First-principles data

r2SCAN meta-GGA predicts that Na2BeGeCl6 in R3 has a rms displacement along one axis (Be, 0 K) of 7.9 pm, a rms displacement along one axis (Be, 300 K) of 16.0 pm, a rms displacement along one axis (Na, 0 K) of 7.9 pm, a rms displacement along one axis (Na, 300 K) of 17.8 pm, a rms displacement along one axis (Cl, 0 K) of 7.0 pm and a rms displacement along one axis (Cl, 300 K) of 18.0 pm. r²SCAN+rVV10 gives MgCd4Te5 in R3m a mean phonon frequency (Mg) of 226 cm-1, a mean phonon frequency (Cd) of 95 cm-1 and a mean phonon frequency (Te) of 103 cm-1. HSE06 hybrid DFT predicts that the (0 1 0) surface plane of CdCaBaAs2 in #36 (8.8 Å thin film) has a mean distance to the nearest neighbour of 2.857 Å, a distance between the film's outermost nuclei of 6.617 Å and a shortest distance between two atoms of 2.632 Å. r²SCAN+rVV10 shifted to the HSE06 gap gives NaLiPb2Br6 in R3 a refractive index at 589 nm (across c) of 2.17 and a refractive index at 589 nm (along c) of 2.13. r2SCAN meta-GGA predicts that the (110) surface of Li3Cu13 in Im-3m has a surface energy of 1.46 J/m². r2SCAN meta-GGA gives LiCdSb in P63mc an energy of formation of -0.43 eV per atom. HSE06 hybrid DFT gives LaK2Sb4O12Cl in #148 a calculated band gap of 3.70 eV. r²SCAN+rVV10 predicts that ThS3 in #63 has an energy of formation of -1.73 eV per atom. r2SCAN meta-GGA predicts that Ni8BaP4 in #87 has a resistivity times mean free path along worst axis of 18.5 ×10⁻¹⁶ Ω m². r2SCAN meta-GGA gives Ir2SrBa3O9 in #15 a vibrational free energy (50 K) of 51 meV/atom, a vibrational free energy (100 K) of 48 meV/atom, a vibrational free energy (200 K) of 32 meV/atom, a vibrational free energy (298 K) of 8 meV/atom, a vibrational free energy (600 K) of -104 meV/atom and a vibrational free energy (1000 K) of -311 meV/atom. r2SCAN meta-GGA predicts that Rh6MgB5 in #12 has an energy of formation of -0.41 eV per atom. r²SCAN+U gives WMnCa2O6 in #14 a bulk over shear modulus of 2.08, a longitudinal sound speed of 6.45 km/s, a transverse sound speed of 3.49 km/s, a mean sound speed of 3.89 km/s, a Debye temperature of 506 K and a minimum lattice thermal conductivity of 1.4 W/(m K). r2SCAN meta-GGA gives Pt2Rh2Zr7 in #44 a states at the Fermi level per eV per atom of its element (Zr 4d) of 1.02, a states at the Fermi level per eV per atom of its element (Rh 4d) of 0.27 and a states at the Fermi level per eV per atom of its element (Pt 5d) of 0.21. r²SCAN+rVV10 predicts that InNaRb2As2 in #72 has a mean electron mass of 0.16 electron masses. r2SCAN meta-GGA gives Sc6Ba5O14 in #36 (remark: signs depend on the cell's orientation) a Pockels coefficient (r42) of 2.08 pm/V, a Pockels coefficient (r13) of -1.40 pm/V, a Pockels coefficient (r51) of -0.88 pm/V, a Pockels coefficient (r23) of 0.80 pm/V and a Pockels coefficient (r33) of -0.40 pm/V. r2SCAN meta-GGA predicts that ZnCu2Ta in #99 has a nearest neighbours (Cu–Cu) of 2.48 Å, a nearest neighbours (Cu–Zn) of 2.52 Å and a nearest neighbours (Ta–Cu) of 2.71 Å. r²SCAN+rVV10 gives FeCoS2 in #39 a shear modulus of 23.4 GPa, a Young's modulus of 57.3 GPa, a Poisson ratio of 0.22, a density of 4.20 g/cm³, a hydrostatic bulk modulus of 27.5 GPa and a universal anisotropy index of 2.0. r²SCAN+U predicts that SrCu4TiO17P4 in #90 has a mean spins with what they induce (Cu) of 1 μB. GGA-PBEsol gives ordered Ba0.5Sr0.5SO4 in #148 (at p = 15 GPa) a lowest optical phonon at the zone centre (negative if imaginary) of -69.56 cm⁻¹. DFT-LDA predicts that IrPbNaH6 in #156 (remark: without LO-TO splitting) has a top optical phonon of 2029 cm⁻¹. r2SCAN meta-GGA predicts that Nb2TaSe4 in #12 has a resistivity times mean free path along worst axis of 85.9 ×10⁻¹⁶ Ω m². r²SCAN+rVV10 gives InAg3Cl7 in #8 a band centre from the Fermi level (filled shells, Cl 3p) of -2.80 eV. r2SCAN meta-GGA predicts that Yb2CdO6S in #2 has a magnetisation of 0.080 T and a spin polarisation at Fermi level of -100 %. r²SCAN+U gives MgCu3K4F12 in #65 a mean Bader charge (K) of 0.89 e, a mean Bader charge (Cu) of 1.46 e, a mean Bader charge (Mg) of 1.79 e and a mean Bader charge (F) of -0.81 e.